{"formula": "MgInF₅", "sg": "C2/c", "xc": "HSE06 hybrid DFT", "HSE06 BTE lattice thermal conductivity κ_L in the best-conducting direction at 300 K [W/(m·K)]": 4.17}
{"formula": "Zn₃BeS₄", "sg": "R3m", "case": "temperature: 300", "xc": "HSE06 hybrid DFT", "HSE06 BTE lattice thermal conductivity κ_L in the best-conducting direction at 300 K [W/(m·K)]": 17.42, "mean phonon thermal conductivity κ_ph at 300 K for isotopically pure material (Boltzmann transport, HSE06) [W/(m·K)]": 18.08, "4-phonon scattering normalised by total scattering for heat-transporting modes at 300 K (phonon Boltzmann equation, HSE06 hybrid DFT) [%]": 10.0, "cutoff MFP giving half of the total lattice thermal conductivity at 300 K by the BTE with the HSE06 hybrid functional [nm]": 129.8, "a-axis lattice thermal conductivity at 300 K (BTE, HSE06) [W/(m·K)]": 17.42, "lattice contribution to the thermal conductivity along b at 300 K (Boltzmann transport, HSE06 hybrid functional) [W/(m·K)]": 17.42}